## Al5AgTi4 [P4/mmm]
HSE03 results
unit cell volume: 161.5 Å³
number of atoms in the cell: 10

## InWCa2O6 [Fm-3m]
r²SCAN results
unit cell volume: 524.9 Å³
number of atoms in the cell: 40

## NbMnSbO6 [P4_2nm]
r2SCAN+U results
cell volume (Z = 2): 212.9 Å³

## BiK2SbO6 [P4/mmm]
PBE results
unit cell volume: 145.3 Å³
number of formula units Z: 1

## Mg2AgAu [P4/mmm]
PBEsol results
conventional cell volume (4 atoms): 69.62 Å³

## semseyite (Pb9Sb8S21)
PET-OMat-S (machine-learned potential) results
cell volume (152 atoms): 4186 Å³
volume per atom: 27.54 Å³

## Si4GeC3 [P1]
PBEsol results
unit cell volume (Z = 3): 319.7 Å³

## NbCaO3 [R-3c]
SevenNet-0 (machine-learned potential) results
conventional cell volume (hexagonal axes, Z = 6): 384.3 Å³

## BaCd [Pm-3m]
LAK results
unit cell volume: 82.64 Å³
number of atoms in the cell: 2

## PbIn2 [Fm-3m]
PBEsol results
unit-cell volume: 376.7 Å³
number of atoms in the cell: 12

## Co2O5Te [C2/c]
r2SCAN+rVV10 results
unit cell volume: 718.1 Å³
number of formula units Z: 8

## C10H7P3 [P-1]
r2SCAN+D3(BJ) results
volume of the unit cell: 493.8 Å³
number of formula units Z: 2